DFT results

| Formula | Space group | Theory | Remark | Magnetic moment per formula unit [μB] |
|---|---|---|---|---|
| Mn₄Al₃GaGe₄ | #107 | DFT-PBEsol | another spin order may be lower | 6.65 |
| Mn2FeGa3 | Cmce | DFT-r2SCAN | - | 0.00 |
| Sr6CoRu2O12 | C2/m | r2SCAN+U | - | 0.00 |
| Fe₂Co₃Al | #123 | DFT-PBE | - | 9.70 |